Task: estimate the HSE06 + SOC result for holes in Ca3Ga2N4 (C2/c).
Answer: max. power factor/τ (T = 300 K) 4.4 ×10¹⁰ W/(m K² s), max. power factor/τ (T = 600 K) 16 ×10¹⁰ W/(m K² s) and max. power factor/τ (T = 900 K) 30 ×10¹⁰ W/(m K² s)

Q: What does r2SCAN give for the (10-10) facet of Hf9W4Co (#194) (NM calculation)?
A: The E_surf is 2.28 J m-2.

Q: What does OFR2 give for NiPd3InSb (#156)?
A: The density of states N(E) averaged over approximately EF ± 0.2 eV is 0.553 states/eV per atom.

Q: What does r²SCAN with HSE06 band edges give for Ag vacancy in AgSnO(AsO4) (C2/c) (in equilibrium with the phases into which the crystal would decompose) (remark: further charges may be stable)?
A: The formation energy E_f of the defect with charge 0 for a Fermi level at the top of the valence band is 0.94 eV and the formation energy E_f of the defect with charge -1 for a Fermi level at the top of the valence band is 2.00 eV.

Task: estimate the r²SCAN+rVV10 with HSE06 band edges result for the SiGe(110) [F-43m]/titanium dioxide (112) [I4_1/amd] heterojunction.
Answer: Ev(SiGe) - Ev(TiO2) 3.31 eV and Ec(SiGe) - Ec(TiO2) 0.72 eV

Task: estimate the Boltzmann equation in r²SCAN+rVV10, with Hg's mass set to 112.4 result for Hg2ZnTe3 (Cc) (temperature: 300, mass of: Hg, mass: 112.4).
Answer: share of κ_lat due to interband phonon tunnelling at room temperature (r2SCAN, Boltzmann equation, mass substitution on one element) 15.29 %, four-phonon scattering fraction for heat-carrying modes at room temperature from the Boltzmann transport equation with r2SCAN and an altered atomic mass for one element 34.5 %, mean free path above which phonons carry half of the heat at room temperature (Boltzmann transport equation, r²SCAN, altered mass for one element) 21.7 nm, lattice thermal conductivity along the a axis at room temperature from the Boltzmann transport equation in r2SCAN with the atomic mass of one element changed 0.93 W/mK, r2SCAN lattice thermal conductivity κ_lat in the b direction at room temperature from the Boltzmann transport equation with one element's mass altered 0.75 W/mK and κL along c at room temperature (r2SCAN BTE, mass of one atomic species changed) 0.88 W/mK

Q: What does r2SCAN give for Sc8Al7CrF48 (#148) (remark: the magnetic order is undecided)?
A: The largest site-resolved magnetic moment is 2.38 μB, the magnetisation μ0M is 0.04 T and the energy by which FM order is favored over the best competing order is 0.0 meV per magnetic atom.

Q: What does r²SCAN+rVV10 give for GaPTeSe3 (P1)?
A: The principal component of the electric field gradient at the tellurium site is 69.7 ×10²¹ V/m² and the tellurium electric field gradient (EFG) asymmetry parameter is 0.92.

Q: What does r2SCAN give for BaInO6I (#149)?
A: The lowest q = 0 optical phonon frequency ν_opt (minus sign if imaginary) is 94.41 cm^-1, the mean electronic dielectric constant ε∞ is 3.198, the long-wavelength refractive index n∞ averaged over polarisation directions is 1.788 and the signed birefringence (nε − nω) is -0.115.

Q: What does r2SCAN give for YIn4 (Imma)?
A: The DOS at EF is 0.34 per eV per atom.

Task: estimate the r2SCAN result for ZrTiAs2 (#186).
Answer: ε2^inter(3 eV) 13 and ε2^inter(5 eV) 9.1

Q: What does r2SCAN give for Y2AuAl (#123)?
A: The mean Bader atomic volume of yttrium is 16.7 Å3, the mean Bader atomic volume of gold is 31.9 Å3 and the mean Bader atomic volume of aluminum is 29.0 Å3.

Task: estimate the r2SCAN result for Zr2Be2Al (#127).
Answer: mean Bader atomic volume of zirconium 16.1 Å3, mean Bader atomic volume of beryllium 12.0 Å3 and mean Bader atomic volume of aluminum 20.8 Å3

Task: estimate the r²SCAN+rVV10 with HSE06 band edges result for Sb on Sn's site in K2Au2SnS4 (P-1).
Answer: number of unpaired spins in charge state +1 0.00, number of unpaired spins in charge state 0 1 and number of unpaired spins in charge state -1 0.00

Task: estimate the r²SCAN+U result for the (101) surface of Ba3CrO5 (I4/mcm) (ending in half a plane of O over O and Ba).
Answer: occupied surface-state energy relative to the VBM 0.40 eV and mean in-plane tensile surface stress 0.2 N/m

Task: estimate the r2SCAN result for vlodavetsite (Ca2Al(SO4)2ClF2·4H2O).
Answer: one-dimensional r.m.s. amplitude of vibration of fluorine atoms at 298 K 0.127 Å

Q: What does r²SCAN+rVV10 give for Th4C3 (#166)?
A: The crystal density is 10.52 g cm⁻³, the formation energy with respect to competing phases is 14 meV per atom, the energy of cohesion is 7.31 eV per atom and the electronic DOS g(EF) is 0.62 per eV per atom.

Task: estimate the r²SCAN+rVV10 result for RbNbH2Cl8 (#2).
Answer: average volume per atom 25.8 A^3/atom

Q: What does r2SCAN give for LaMgAuIn (F-43m)?
A: The ε2^inter(0.5 eV) is 14, the ε2^inter(0.75 eV) is 22, the ε2^inter(1 eV) is 35, the ε2^inter(1.25 eV) is 47, the ε2^inter(1.5 eV) is 31 and the ε2^inter(2 eV) is 14.

Q: What does r²SCAN+rVV10 with HSE06 band edges give for the gallium antimonide (110) [F-43m]/tin monosulfide (100) [Pnma] heterojunction?
A: The Ev(GaSb) - Ev(SnS) is 0.455 eV.

Task: estimate the HSE06 result for Mg2Hg4Te3Se3 (#1).
Answer: mean bond length at the Se site for 4-fold coordination 2.671 Å

Q: What does HSE06 give for an aluminum dopant on a niobium site (Al_Nb) in melt-quenched amorphous Nb28.57O71.43 (average over sites) (remark: this method failed its lab check; a learned potential made the glass)?
A: The trap level Et − Ev (0/1−) is 2.31 eV, the trap depth Ec − Et (0/1−) is 2.01 eV, the trap level Et − Ev (1−/2−) is 1.21 eV, the trap depth Ec − Et (1−/2−) is 3.11 eV, the trap level Et − Ev (0/2−) is 1.76 eV and the trap depth Ec − Et (0/2−) is 2.56 eV.

Q: What does r²SCAN+rVV10 give for Ba2GeAs2 (P21/c) (at 300 K)?
A: The median MFP of heat-carrying phonons is 30 nm, the κ-weighted median phonon speed is 2.0 km s⁻¹ and the median relaxation time τ of the heat carriers is 13 ps.

Q: What does r²SCAN+U give for CaFeTi(PO4)3 (#161)?
A: The average volume per atom is 12.8 A^3/atom.